Computed values

| Compound | Symmetry | Case | Theory | Remark | Result | observed |
|---|---|---|---|---|---|---|
| SnZr$_3$C | Pm$\bar{3}$m | - | DFT-r2SCAN | - | theoretical density 7.07 g/cm³; energy relative to the most stable decomposition products 175 meV/atom; cohesive energy per atom 6.21 eV per atom; total DOS at the Fermi energy 0.72 per eV per atom | - |
| ordered Sn$_{0.5}$Si$_{0.5}$Se$_2$ | I$\bar{4}$ | - | DFT-r2SCAN | - | theoretical density 4.33 g/cm³; energy relative to the most stable decomposition products 15 meV/atom; cohesive energy per atom 3.47 eV per atom | - |
| amorphous Cu60B22W18 | - | - | DFT-r2SCAN | a learned potential made the glass | density (d) 10.750 g/cm³; formation energy 0.177 eV per atom | - |
| IrGdGe | Pnma | - | DFT-r2SCAN | - | theoretical density 12.27 g/cm³; energy relative to the most stable decomposition products -22 meV/atom; cohesive energy per atom 5.95 eV per atom; total DOS at the Fermi energy 0.39 per eV per atom | - |
| TiLa$_2$O$_5$ | Cmc2$_1$ | - | DFT-r2SCAN | - | theoretical density 5.39 g/cm³; energy relative to the most stable decomposition products 85 meV/atom; cohesive energy per atom 6.94 eV per atom | TiLa2O5 (Pnma): density 5500 kg/m³ |
| Al$_4$Pd$_2$Mn | R$\bar{3}$m | alternating spin-up and spin-down (0001) planes | DFT-PBEsol | - | theoretical density 6.019 g/cm³; average nearest-neighbor distance 2.538 Å | - |
| YIF8 | P-1 | - | r2SCAN+rVV10 | - | theoretical density 4.32 g/cm³; energy relative to the most stable decomposition products 27 meV/atom; cohesive energy per atom 4.12 eV per atom | - |
| copper(II) aluminate | Fd$\bar{3}$m | - | DFT-r2SCAN | - | theoretical density 4.57 g/cm³ | density 4.625 g/cm³ (spinel, X-ray density) |
| Ga$_2$Fe$_5$Si | R$\bar{3}$m | - | DFT-PBEsol | - | theoretical density 8.42 g/cm³; energy relative to the most stable decomposition products 57 meV/atom; total DOS at the Fermi energy 0.97 per eV per atom | - |
| Cu2Ni4Sn3Sb3 | R32 | - | DFT-r2SCAN | - | theoretical density 8.556 g/cm³; average nearest-neighbor distance 2.542 Å; unit-cell edge length a 6.914 Å; c 15.23 Å; mean interatomic distance between nickel and its 8 nearest neighbouring atoms 2.604 Å; mean interatomic distance between copper and its 8 nearest neighbouring atoms 2.618 Å | - |
| Ag2GaAlO4 | P-3m1 | - | DFT-r2SCAN | - | theoretical density 6.80 g/cm³; energy relative to the most stable decomposition products 8 meV/atom; cohesive energy per atom 4.74 eV per atom | - |
| Ta$_5$Y$_{11}$O$_{28}$ | C2/m | - | DFT-r2SCAN | - | theoretical density 6.81 g/cm³ | - |